Calculated properties

crystal  symmetry  case  theory  HSE06 band gap of the underlying bands, including spin–orbit coupling [eV]
GeSbS  Pnna  temperature: 600, bands: hse06, carriers: electrons, doping: 19  r2SCAN's bands fitted to HSE06's (with spin-orbit coupling)  2.14
MgCd7Te16 (magnesium cadmium telluride)  P-1  -  r2SCAN's bands fitted to HSE06's (with spin-orbit coupling)  1.01